{"compound": "MnCoAs2", "space_group": "P-3m1, trigonal", "method": "DFT (r2SCAN)", "shortest Co–As bond length [angstrom]": 2.41, "shortest Mn–As bond length [angstrom]": 2.60}
{"compound": "SrLaI2Br2", "space_group": "C2/c, monoclinic", "method": "r²SCAN+rVV10", "mean Sr Bader volume [Å3]": 19.7, "mean La Bader volume [Å3]": 23.7, "mean I Bader volume [Å3]": 47.3, "mean Br Bader volume [Å3]": 35.6}
{"compound": "InCrSbO6", "space_group": "P4_2nm, tetragonal", "method": "r²SCAN+U", "net magnetic moment μ [μB per atom]": 0.22}
{"compound": "Cd2TeS", "space_group": "P-4m2", "method": "r²SCAN and r²SCAN+rVV10", "remark": "signs depend on the cell's orientation", "bare electronic contribution to r51 [pm/V]": -2.73, "bare electronic contribution to r13 [pm/V]": -2.70}
{"compound": "NaOsAsO6", "space_group": "C2, monoclinic", "method": "DFT (r2SCAN)", "electron density-of-states effective mass [m0]": 14, "conduction band effective density of states N_c at 300 K [per cm³]": 1.3e+21, "E(next same-spin CB) − E(lowest CB) [eV]": 0.01, "hole effective mass [m0]": 10, "hole DOS effective mass [m0]": 13, "VB effective density of states at 300 K [per cm³]": 1.2e+21}
{"compound": "Hf2NiGa3", "space_group": "Cm, monoclinic", "method": "DFT (r2SCAN)", "shear modulus [GPa]": 76.2, "modulus of elasticity [GPa]": 194, "negative ratio of transverse to axial strain": 0.27, "ρ_calc [g/cc]": 10.7, "K [GPa]": 141, "elastic anisotropy (universal index)": 0.31}
{"compound": "ordered Cd0.75Hg0.25S0.5Se0.5", "space_group": "R3m, rhombohedral", "method": "DFT-PBEsol", "remark": "without LO-TO splitting", "highest optical phonon frequency at Γ [1/cm]": 285}
{"compound": "TiTaCu5Pt", "space_group": "Pmm2, orthorhombic", "method": "EAM (force field)", "bulk modulus B [GPa]": 122}